rev-vdW-DF2 run on Tl3TaS4 [I-43m] finished: cell volume V = 455.5 Å³, number of formula units Z = 2